We ran DFT (LDA) on tetragonal NbP (I41md) and found that its unit cell volume (Z = 4) is 122.1 Å³.

We ran DFT-PBEsol on Sc4Ga2O (I4/mmm) and found that its unit cell volume is 252.0 Å³, its number of atoms in the cell is 14 and its volume per atom is 18.00 Å³.

We ran SevenNet-0 (machine-learned potential) on hexagonal Ru2Si (P63/mmc) and found that its unit cell volume (6 atoms) is 80.59 Å³.

When Ta4NbC4 (I4/m) is calculated with DFT-PBEsol, the unit cell volume is 215.3 Å³ and the number of atoms in the cell is 18.